Calculated properties

r2SCAN run on Sn2Pd4K in I4/mcm finished: ρ = 8.19 g/cm³, formation energy ΔE_cp relative to the most competing phases = 19 meV atom⁻¹, cohesive energy per atom = 3.85 eV/atom, N(E_F) = 0.41 per eV per atom
HSE06 run on Mn2WV2 in R-3m finished: computed energy gap = 0.00 eV